compound	space group	method	result
RbWCl6	C2/c	r2SCAN+U+rVV10	shortest W–Cl bond length 2.33 angstrom; shortest Rb–Cl bond length 3.44 angstrom
dioptase (CuSiO3·H2O)	-	vdW-DF3-opt2	isotropic shear modulus 39.5 GPa; isotropic Young's modulus 104 GPa; ν_iso 0.312; c11 148 GPa; c12 69.4 GPa; c13 58.3 GPa